Computed values

monoclinic LiIn2Te3I [Cm]
functional: DFT-HSE06
mean distance between the Te site and its first-shell neighbors: 2.795 Å